Ba3Si6O12N2 (P-3) by DFT-r2SCAN => S11 + S12 at 0 K 4.70 1/TPa, elastic compliance constant s13 at T = 0 K -1.27 1/TPa, elastic compliance constant s33 at T = 0 K 9.31 1/TPa
MgHgZn2Se4 (I-42m) by r2SCAN+rVV10 => S11 + S12 at 0 K 17.1 1/TPa, elastic compliance constant s13 at T = 0 K -10.9 1/TPa, elastic compliance constant s33 at T = 0 K 26.4 1/TPa
stannite Cu2HgSnSe4 by DFT-r2SCAN => S11 + S12 at 0 K 17.0 1/TPa, elastic compliance constant s13 at T = 0 K -11.4 1/TPa, elastic compliance constant s33 at T = 0 K 28.7 1/TPa
HoNiC2 (Amm2, no. 38) by DFT-r2SCAN => elastic compliance constant s11 at T = 0 K 4.98 1/TPa, elastic compliance constant s22 at T = 0 K 3.10 1/TPa, elastic compliance constant s33 at T = 0 K 3.88 1/TPa, elastic compliance constant s12 at T = 0 K -0.43 1/TPa, elastic compliance constant s13 at T = 0 K -1.02 1/TPa, elastic compliance constant s23 at T = 0 K -1.38 1/TPa
Ca3BN3 (P4/mmm, no. 123) by DFT-r2SCAN => S11 + S12 at 0 K 5.63 1/TPa, elastic compliance constant s13 at T = 0 K -1.75 1/TPa, elastic compliance constant s33 at T = 0 K 7.53 1/TPa
RuIr3O8 (Immm, no. 71) by DFT-r2SCAN => elastic compliance constant s11 at T = 0 K 2.00 1/TPa, elastic compliance constant s22 at T = 0 K 2.16 1/TPa, elastic compliance constant s33 at T = 0 K 2.26 1/TPa, elastic compliance constant s12 at T = 0 K -0.66 1/TPa, elastic compliance constant s13 at T = 0 K -0.68 1/TPa, elastic compliance constant s23 at T = 0 K -0.06 1/TPa
BaAgSeF (P4/nmm, no. 129) by DFT-r2SCAN => S11 + S12 at 0 K 14.3 1/TPa, elastic compliance constant s13 at T = 0 K -9.53 1/TPa, elastic compliance constant s33 at T = 0 K 29.2 1/TPa
rhombohedral yttrium oxyfluoride by DFT-r2SCAN => S11 + S12 at 0 K 4.14 1/TPa, elastic compliance constant s13 at T = 0 K -1.99 1/TPa, elastic compliance constant s33 at T = 0 K 6.75 1/TPa